First-principles data

* HfTi3Al2 (space group P-3m1): r²SCAN resistivity times mean free path along worst axis 14.9 ×10⁻¹⁶ Ω m²